DFT results

Calculations on mercury cadmium manganese telluride (Hg3Cd8MnTe12) [#1] (element: Mn) with a learned potential, harmonic, at constant volume, without any electrons' part, on a structure that the potential relaxed and DFT didn't yield a harmonic heat capacity at 298 K by a learned potential of 583 J/(mol K).
Calculations on AuScGeO5 [#51] with PET-MAD, harmonic, at constant volume, on a structure that the potential relaxed and DFT didn't yield a harmonic heat capacity at 298 K by a learned potential of 148.8 J/(mol K).
Calculations on gold molybdenum oxide (Au4MoO4) [#14] with PET-MAD, harmonic, at constant volume, on a structure that the potential relaxed and DFT didn't yield a harmonic heat capacity at 298 K by a learned potential of 188.1 J/(mol K).
With a learned potential, harmonic, at constant volume, without any electrons' part, on a structure that the potential relaxed and DFT didn't, we obtain for pseudobrookite Fe2TiO5 a harmonic heat capacity at 298 K by a learned potential of 149.6 J/(mol K). Experiment gives it a heat capacity of 164.3 J/(mol K) (pseudobrookite, 298 K).
With a learned potential, harmonic, at constant volume, without any electrons' part, on a structure that the potential relaxed and DFT didn't, we obtain for zinc hafnium tantalum oxide (ZnHfTa2O8) [#15] a harmonic heat capacity at 298 K by a learned potential of 224 J/(mol K).
Calculations on AuRhGe2S6 [#7] with PET-MAD, harmonic, at constant volume, on a structure that the potential relaxed and DFT didn't yield a harmonic heat capacity at 298 K by a learned potential of 220 J/(mol K).
With a learned potential, harmonic, at constant volume, without any electrons' part, on a structure that the potential relaxed and DFT didn't, we obtain for molybdenum oxide (MoO3) [#159] a harmonic heat capacity at 298 K by a learned potential of 71.2 J/(mol K). When MoO3 (Pnma) is measured, the heat capacity is 73.64 J/(mol K) (298.15 K).
Calculations on Hf(CO3)2 [#205] with PET-MAD, harmonic, at constant volume, on a structure that the potential relaxed and DFT didn't yield a harmonic heat capacity at 298 K by a learned potential of 137.7 J/(mol K).
With PET-MAD, harmonic, at constant volume, on a structure that the potential relaxed and DFT didn't, we obtain for lithium oxide (Li3O) [#59] a harmonic heat capacity at 298 K by a learned potential of 72.4 J/(mol K).
With PET-MAD, harmonic, at constant volume, on a structure that the potential relaxed and DFT didn't, we obtain for the Ba-Ta-Ag compound BaTaAg [#59] a harmonic heat capacity at 298 K by a learned potential of 73.5 J/(mol K).
Calculations on Sr2(O2)F2 [#12] with a learned potential, harmonic, at constant volume, without any electrons' part, on a structure that the potential relaxed and DFT didn't yield a harmonic heat capacity at 298 K by a learned potential of 129.6 J/(mol K).
Calculations on RuPd3P5 [Pc] with PET-MAD, harmonic, at constant volume, on a structure that the potential relaxed and DFT didn't yield a harmonic heat capacity at 298 K by a learned potential of 197.1 J/(mol K).